SevenNet-0+D3(BJ) (machine-learned potential) predicts that Ga₂SeS in P3m1, no. 156 has a cell volume V of 183.9 Å³, a number of atoms in the cell of 8 and a volume per atom of 22.99 Å³.